Calculated properties

According to r2SCAN, ScSn5 (Cmmm) has an absorption cross section per unit volume of a small sphere in water from 400 to 700 nm of 9.2 μm²/μm³ and an absorption cross section per unit volume of a small sphere in water from 700 to 1350 nm of 2.1 μm²/μm³.
At the r2SCAN+SOC level, ordered GaAs0.5Sb0.5 (P21) shows a density of states N(E) averaged over approximately EF ± 0.2 eV of 0.362 states/eV per atom.